[r²SCAN+SOC] monoclinic OsPS in P21/c, monoclinic (remark: The undoped crystal's own electrons and holes change the coefficient by 10 μV/K or more up to 10¹⁹ per cm³ at 900 K, and the second set's often at heavier doping and lower temperature too. Those values hang on the gap, and on giving electrons and holes the same relaxation time. r2SCAN usually makes a gap too narrow. HSE06 gives these bands a gap of 1.56 eV): undoped Seebeck coefficient with scattering by density of states (600 K) = -299 μV/K, undoped Seebeck coefficient with scattering by density of states (900 K) = -222 μV/K
[r²SCAN+SOC] RhSbP in P21/c (remark: The undoped crystal's own electrons and holes change the coefficient by 10 μV/K or more up to 10¹⁸ per cm³ at 600 K and up to 10¹⁹ at 900 K, and the second set's often at heavier doping and lower temperature too. Those values hang on the gap, and on giving electrons and holes the same relaxation time. r2SCAN usually makes a gap too narrow. HSE06 gives these bands a gap of 0.71 eV): undoped Seebeck coefficient with scattering by density of states (300 K) = 670 μV/K, undoped Seebeck coefficient with scattering by density of states (600 K) = 338 μV/K, undoped Seebeck coefficient with scattering by density of states (900 K) = 228 μV/K
[r²SCAN+SOC] tetragonal CuCd2GaTe4 in I-42m, tetragonal (remark: The undoped crystal's own electrons and holes change the coefficient by 10 μV/K or more up to 10¹⁹ per cm³ at 900 K, and the second set's often at heavier doping and lower temperature too. Those values hang on the gap, and on giving electrons and holes the same relaxation time. r2SCAN usually makes a gap too narrow. HSE06 gives these bands a gap of 1.09 eV): undoped Seebeck coefficient with scattering by density of states (600 K) = -505 μV/K, undoped Seebeck coefficient with scattering by density of states (900 K) = -334 μV/K
[r²SCAN+SOC] Tl2CS3 in C2/c: undoped Seebeck coefficient with scattering by density of states (900 K) = -663 μV/K
[r²SCAN+SOC] PbPdF4 in I4/mcm (remark: The undoped crystal's own electrons and holes change the coefficient by 10 μV/K or more up to 10¹⁹ per cm³ at 900 K, and the second set's often at heavier doping and lower temperature too. Those values, of which some even have their sign reversed, hang on the gap, and on giving electrons and holes the same relaxation time. r2SCAN usually makes a gap too narrow. HSE06 gives these bands a gap of 2.87 eV; The holes are so heavy that they may hop rather than move in bands, which the calculation assumes): undoped Seebeck coefficient with scattering by density of states (900 K) = -692 μV/K
[r²SCAN+SOC] monoclinic Cd2Sn2Sb3As in C2, monoclinic (remark: The undoped crystal's own electrons and holes change the coefficient by 10 μV/K or more up to 10¹⁹ per cm³ at 300 K, up to 10¹⁹ at 600 K and up to 10²⁰ at 900 K, and the second set's often at heavier doping and lower temperature too. Those values, of which some even have their sign reversed, hang on the gap, and on giving electrons and holes the same relaxation time. r2SCAN usually makes a gap too narrow. HSE06 gives these bands a gap of 0.04 eV): undoped Seebeck coefficient with scattering by density of states (300 K) = -102 μV/K, undoped Seebeck coefficient with scattering by density of states (600 K) = -63 μV/K, undoped Seebeck coefficient with scattering by density of states (900 K) = -47 μV/K
[r²SCAN+SOC] Cu2In2TeS3 in C2 (remark: The undoped crystal's own electrons and holes change the coefficient by 10 μV/K or more up to 10¹⁹ per cm³ at 600 K and up to 10²⁰ at 900 K, and the second set's often at heavier doping and lower temperature too. Those values, of which some even have their sign reversed, hang on the gap, and on giving electrons and holes the same relaxation time. r2SCAN usually makes a gap too narrow. HSE06 gives these bands a gap of 1.01 eV): undoped Seebeck coefficient with scattering by density of states (300 K) = -513 μV/K, undoped Seebeck coefficient with scattering by density of states (600 K) = -228 μV/K, undoped Seebeck coefficient with scattering by density of states (900 K) = -142 μV/K
[r²SCAN+SOC] hexagonal Zr2N2Se in P63/mmc, hexagonal (remark: The undoped crystal's own electrons and holes change the coefficient by 10 μV/K or more up to 10¹⁸ per cm³ at 600 K and up to 10¹⁹ at 900 K, and the second set's often at heavier doping and lower temperature too. Those values hang on the gap, and on giving electrons and holes the same relaxation time. r2SCAN usually makes a gap too narrow): undoped Seebeck coefficient with scattering by density of states (300 K) = 179 μV/K, undoped Seebeck coefficient with scattering by density of states (900 K) = -134 μV/K
[HSE06+SOC] monoclinic IrAsP in P21/c, monoclinic: undoped Seebeck coefficient with scattering by density of states (600 K) = 876 μV/K, undoped Seebeck coefficient with scattering by density of states (900 K) = 611 μV/K
[r²SCAN+SOC] hexagonal Y3Rh9Sn3Si2 in P-62m, hexagonal (remark: The undoped crystal's own electrons and holes change the coefficient by 10 μV/K or more up to 10²¹ per cm³ at 300 K, up to 10²¹ at 600 K and up to 10²¹ at 900 K, and the second set's often at heavier doping and lower temperature too. Those values, of which some even have their sign reversed, hang on the overlap, and on giving electrons and holes the same relaxation time. HSE06 gives these bands no gap): undoped Seebeck coefficient with scattering by density of states (300 K) = 16 μV/K, undoped Seebeck coefficient with scattering by density of states (600 K) = 19 μV/K, undoped Seebeck coefficient with scattering by density of states (900 K) = 17 μV/K
[HSE06+SOC] tetragonal Sr2CaBN3 in P4/mmm, tetragonal: undoped Seebeck coefficient with scattering by density of states (900 K) = -911 μV/K
[HSE06+SOC] monoclinic Zr2SeS3 in C2/m, monoclinic: undoped Seebeck coefficient with scattering by density of states (600 K) = 105 μV/K, undoped Seebeck coefficient with scattering by density of states (900 K) = -78 μV/K
[HSE06+SOC] HgGa4As4S in R3m: undoped Seebeck coefficient with scattering by density of states (600 K) = -849 μV/K, undoped Seebeck coefficient with scattering by density of states (900 K) = -566 μV/K
[r²SCAN+SOC] tetragonal Pd5GaP in P4/mmm, tetragonal (remark: The undoped crystal's own electrons and holes change the coefficient by 10 μV/K or more up to 10²⁰ per cm³ at 300 K, up to 10²¹ at 600 K and up to 10²¹ at 900 K, and the second set's often at heavier doping and lower temperature too. Those values, of which some even have their sign reversed, hang on the overlap, and on giving electrons and holes the same relaxation time. r2SCAN can close a real gap): undoped Seebeck coefficient with scattering by density of states (300 K) = 8 μV/K, undoped Seebeck coefficient with scattering by density of states (600 K) = 11 μV/K, undoped Seebeck coefficient with scattering by density of states (900 K) = 12 μV/K
[HSE06+SOC] HfS3 in Cmcm: undoped Seebeck coefficient with scattering by density of states (900 K) = -742 μV/K
[HSE06+SOC] orthorhombic BaPtS2 in Cmcm, orthorhombic: undoped Seebeck coefficient with scattering by density of states (600 K) = -639 μV/K, undoped Seebeck coefficient with scattering by density of states (900 K) = -344 μV/K